PBEsol gives In2Al4As5Sb [#156] a unit-cell volume of 307.6 Å³ and a number of formula units Z of 1.
PBEsol gives CsYHgSe3 [Cmcm] a unit-cell volume of 732.2 Å³, a number of atoms in the cell of 24 and a volume per atom of 30.51 Å³.
PBEsol gives IrPt5 [#12] a unit-cell volume of 178.4 Å³ and a number of formula units Z of 2.
rigid-ion Morse (force field) gives NiAs-type BaO [P63/mmc] a unit-cell volume of 83.54 Å³ and a number of formula units Z of 2.
PBE predicts that Rb2Au3Tl [Pmma] has a unit-cell volume of 374.6 Å³ and a number of formula units Z of 2.
r2SCAN+rVV10 gives Rb3AlC8Cl6 [#1] a unit-cell volume (Z = 4) of 1574 Å³.
PBEsol gives PtSi [P213] a unit-cell volume (8 atoms) of 118.1 Å³ and a volume per atom of 14.76 Å³.
r2SCAN+rVV10 predicts that Cs2CdGeO4 [#29] has a unit-cell volume (64 atoms) of 1227 Å³.